Calculated properties

Crystal	Space group	Theory	Result
orthorhombic ZrTaAl2	Pnma, #62	r2SCAN	unscreened free-carrier plasma energy ħω_p 3.15 eV; minimum Drude plasma frequency over polarization directions 2.56 eV; lowest-energy plasmon 17.61 eV; solar energy absorption of an opaque layer 45 %; light transmittance τv of a 10 nm layer 24 %; width of the hyperbolic region 0.00 eV
cubic LiAu3	Pm-3m, #221	r2SCAN	unscreened free-carrier plasma energy ħω_p 6.62 eV; plasmonic quality factor −ε1/ε2 at 633 nm 3.5; solar energy absorption of an opaque layer 22 %; light transmittance τv of a 10 nm layer 53 %; average interband contribution to Im(ε) in the 800–2500 nm range 51
cubic La4Rh7Sb6	Im-3m, #229	r2SCAN	unscreened free-carrier plasma energy ħω_p 2.17 eV; lowest-energy plasmon 14.96 eV; solar energy absorption of an opaque layer 48 %; light transmittance τv of a 10 nm layer 34 %; average interband contribution to Im(ε) in the 800–2500 nm range 35
tetragonal BaLa2MgRu	P4/mmm, #123	r2SCAN	unscreened free-carrier plasma energy ħω_p 3.15 eV; minimum Drude plasma frequency over polarization directions 2.80 eV; lowest-energy plasmon 8.64 eV; plasmonic quality factor −ε1/ε2 at 633 nm 0.28; solar energy absorption of an opaque layer 42 %; light transmittance τv of a 10 nm layer 31 %
tetragonal PdPt12Cu3	P4/mmm, #123	r2SCAN	unscreened free-carrier plasma energy ħω_p 5.78 eV; minimum Drude plasma frequency over polarization directions 5.56 eV; plasmonic quality factor −ε1/ε2 at 633 nm 0.92; solar energy absorption of an opaque layer 22 %; light transmittance τv of a 10 nm layer 19 %; width of the hyperbolic region 0.00 eV
orthorhombic ScZr2Zn2	Cmcm, #63	r2SCAN	unscreened free-carrier plasma energy ħω_p 2.50 eV; minimum Drude plasma frequency over polarization directions 1.69 eV; lowest-energy plasmon 14.69 eV; solar energy absorption of an opaque layer 43 %; light transmittance τv of a 10 nm layer 20 %; width of the hyperbolic region 0.00 eV
monoclinic CaGaGe3	P2_1/m, #11	r2SCAN	unscreened free-carrier plasma energy ħω_p 3.18 eV; minimum Drude plasma frequency over polarization directions 2.21 eV; lowest-energy plasmon 14.95 eV; solar energy absorption of an opaque layer 53 %; light transmittance τv of a 10 nm layer 22 %; width of the hyperbolic region 0.28 eV
TaNbMnFe	F-43m	r2SCAN	unscreened free-carrier plasma energy ħω_p 4.05 eV; lowest-energy plasmon 21.69 eV; solar energy absorption of an opaque layer 40 %; light transmittance τv of a 10 nm layer 12 %; average interband contribution to Im(ε) in the 800–2500 nm range 40
trigonal LiNpCu2P2	P-3m1, #164	r2SCAN	unscreened free-carrier plasma energy ħω_p 2.22 eV; minimum Drude plasma frequency over polarization directions 1.80 eV; lowest-energy plasmon 16.79 eV; solar energy absorption of an opaque layer 57 %; light transmittance τv of a 10 nm layer 30 %; width of the hyperbolic region 0.00 eV
orthorhombic La2RhAu3	Pmm2, #25	r2SCAN	unscreened free-carrier plasma energy ħω_p 3.23 eV; minimum Drude plasma frequency over polarization directions 2.61 eV; lowest-energy plasmon 10.82 eV; solar energy absorption of an opaque layer 45 %; light transmittance τv of a 10 nm layer 29 %; width of the hyperbolic region 0.00 eV
tetragonal Zr4MnZn3	P4/mmm, #123	r2SCAN	unscreened free-carrier plasma energy ħω_p 2.85 eV; minimum Drude plasma frequency over polarization directions 1.74 eV; lowest-energy plasmon 15.37 eV; solar energy absorption of an opaque layer 45 %; light transmittance τv of a 10 nm layer 23 %; width of the hyperbolic region 0.00 eV
orthorhombic U3Fe2Si7	Cmmm, #65	r2SCAN	unscreened free-carrier plasma energy ħω_p 1.61 eV; minimum Drude plasma frequency over polarization directions 1.15 eV; lowest-energy plasmon 17.60 eV; solar energy absorption of an opaque layer 46 %; light transmittance τv of a 10 nm layer 20 %; width of the hyperbolic region 0.00 eV
MgCuIn	Pnma	r2SCAN	unscreened free-carrier plasma energy ħω_p 5.82 eV; minimum Drude plasma frequency over polarization directions 5.38 eV; lowest-energy plasmon 11.98 eV; plasmonic quality factor −ε1/ε2 at 633 nm 1.3; solar energy absorption of an opaque layer 28 %; light transmittance τv of a 10 nm layer 37 %
monoclinic TaPd2Cu2	C2/m, #12	r2SCAN	unscreened free-carrier plasma energy ħω_p 3.76 eV; minimum Drude plasma frequency over polarization directions 2.55 eV; lowest-energy plasmon 12.81 eV; solar energy absorption of an opaque layer 44 %; light transmittance τv of a 10 nm layer 19 %; width of the hyperbolic region 0.00 eV
orthorhombic La2Ni5Zn5	Pmmm, #47	r2SCAN	unscreened free-carrier plasma energy ħω_p 3.96 eV; minimum Drude plasma frequency over polarization directions 3.32 eV; lowest-energy plasmon 12.50 eV; plasmonic quality factor −ε1/ε2 at 633 nm 0.36; solar energy absorption of an opaque layer 36 %; light transmittance τv of a 10 nm layer 28 %
cubic AgCr2Te4	Fd-3m, #227	r2SCAN+rVV10	unscreened free-carrier plasma energy ħω_p 2.68 eV; lowest-energy plasmon 16.66 eV; solar energy absorption of an opaque layer 63 %; light transmittance τv of a 10 nm layer 44 %; average interband contribution to Im(ε) in the 800–2500 nm range 12